Computed values

Q: What does r²SCAN give for RbHf2P3 (P-3m1)?
A: The conventional cell volume (6 atoms) is 136.1 Å³ and the volume per atom is 22.68 Å³.

Q: What does PET-MAD-S 1.6 (machine-learned potential) give for Cd4HgSe5 (P3m1)?
A: The cell volume V is 580.8 Å³, the number of atoms in the cell is 20 and the volume per atom is 29.04 Å³.

Task: estimate the GGA-PBEsol result for orthorhombic Sr2ZrTiO6 (Amm2).
Answer: unit cell volume 262.3 Å³ and number of formula units Z 2

Q: What does r2SCAN+rVV10 give for orthorhombic PtSb2 (Pnnm)?
A: The unit cell volume (6 atoms) is 141.3 Å³.

Task: estimate the GFN1-xTB (tight binding) result for rhombohedral Ga6NP4As (R3).
Answer: cell volume (hexagonal axes) 754.8 Å³, number of atoms in the cell 36 and volume per atom 20.97 Å³

Q: What does rev-vdW-DF2 give for trigonal WB2Se2S2 (P3m1)?
A: The unit cell volume is 116.7 Å³, the number of atoms in the cell is 7 and the volume per atom is 16.67 Å³.

Task: estimate the EAM (force field) result for trigonal Pt2Cu4Al9 (P-3m1) (remark: doubtful: it relaxed to a cell whose proportions differ from the given one's by over 8%).
Answer: conventional cell volume 238.6 Å³ and number of formula units Z 1

Q: What does PET-OMat-S (machine-learned potential) give for trigonal Zn4S3Se (P3m1)?
A: The cell volume V is 168.3 Å³ and the number of formula units Z is 1.

Q: What does SevenNet-0 (machine-learned potential) give for GaAl3N4 (R-3m)?
A: The volume of the unit cell (hexagonal axes) is 206.4 Å³ and the number of formula units Z is 3.

Q: What does r²SCAN give for trigonal Sr4ZnO5 (P-3m1)?
A: The cell volume V is 175.9 Å³ and the number of formula units Z is 1.

Q: What does LAK give for ScPt2Hg (P4/mmm)?
A: The unit-cell volume (Z = 1) is 73.31 Å³.

Task: estimate the PBE+D3(BJ) result for InS (C2/m).
Answer: unit cell volume 182.9 Å³, number of atoms in the cell 8 and volume per atom 22.87 Å³

Task: estimate the r²SCAN result for cubic BeCd3Se4 (P-43m).
Answer: unit cell volume 203.6 Å³, number of formula units Z 1 and volume per atom 25.45 Å³

Task: estimate the r²SCAN result for monoclinic MnPdPt (Pm).
Answer: cell volume 355.9 Å³, number of atoms in the cell 24 and volume per atom 14.83 Å³

Task: estimate the r²SCAN result for Co3InN (Pm-3m).
Answer: unit cell volume 55.80 Å³ and number of formula units Z 1

Q: What does GGA-PBEsol give for orthorhombic Fe2SeTe (Pmmn)?
A: The unit-cell volume is 127.6 Å³ and the number of formula units Z is 2.

Task: estimate the r²SCAN result for CsCl-type CaHg.
Answer: unit cell volume 53.08 Å³ and number of formula units Z 1

Q: What does PBEsol+D3(BJ) give for SiBiTe3 (R-3)?
A: The cell volume (hexagonal axes, 30 atoms) is 898.4 Å³.

Task: estimate the GGA-PBEsol result for cubic Rb2TeI6.
Answer: unit cell volume (36 atoms) 1526 Å³

Q: What does PBE+U give for orthorhombic Fe3Al2O6 (Pnnm)?
A: The unit cell volume (Z = 2) is 262.2 Å³.

Q: What does SCAN give for trigonal NbTi2W3N6 (P3m1)?
A: The cell volume (12 atoms) is 120.1 Å³.

Task: estimate the HSE result for Zr2NiP (Amm2).
Answer: cell volume V (8 atoms) 132.2 Å³

Task: estimate the HSEsol result for tetragonal LiGdF4 (I4_1/a).
Answer: unit cell volume (24 atoms) 291.8 Å³

Task: estimate the r²SCAN result for monoclinic Sr2AlTe4 (P2_1/m).
Answer: cell volume V 478.7 Å³ and number of atoms in the cell 14